DFT results

Formula, Symmetry, Functional, Result
Fe(OH)2F, Cm, r2SCAN, unit cell volume 241.7 Å³; number of atoms in the cell 24; volume per atom 10.07 Å³
Co1 Ge1 La1 N1, No. 129, r2SCAN, unit cell volume (8 atoms) 126.9 Å³
S1 Se1 W1, No. 187, PET-MAD-S 1.6+D3(BJ) (machine-learned potential), unit cell volume (Z = 4) 231.7 Å³; volume per atom 19.31 Å³
La1 Mg1 Zn4, No. 191, r2SCAN, unit cell volume 118.9 Å³; number of atoms in the cell 6; volume per atom 19.82 Å³